Computed values

compound & symmetry & system & theory & result \\
\hline
CoRh2Zn & Fm-3m & - & DFT (r2SCAN) & E$_{hull}$ 17 meV/atom; cohesive energy 4.48 eV atom⁻¹; electronic DOS g(E$_{F}$) 0.80 per eV per atom; Sommerfeld parameter γ from the bare DOS at E$_{F}$ 7.52 mJ/(mol K²); mass per unit volume 10.4 g/cm^3 \\
CsPtOsO$_{6}$ & Imma & - & DFT (r2SCAN) & E$_{hull}$ 29 meV/atom; cohesive energy 4.61 eV atom⁻¹; electronic DOS g(E$_{F}$) 0.38 per eV per atom; Sommerfeld parameter γ from the bare DOS at E$_{F}$ 8.01 mJ/(mol K²); mass per unit volume 7.83 g/cm^3; formation energy with SOC -1.123 eV atom⁻¹ \\
LaRhNiSnAs & P4/nmm & (100) facet, 6.4 Å film & PBEsol+DMFT & coefficient of the T-linear term in the electronic heat capacity 14.480 mJ/(mol K²) \\
BaSrHfZrO$_{6}$ & P2$_{1}$ & - & DFT (r2SCAN) & entropy of lattice vibrations at 50 K 22 J/(mol K); entropy of lattice vibrations at 100 K 74 J/(mol K); entropy of lattice vibrations at 200 K 173 J/(mol K); entropy of lattice vibrations at 298 K 250 J/(mol K); entropy of lattice vibrations at 600 K 406 J/(mol K); entropy of lattice vibrations at 1000 K 529 J/(mol K) \\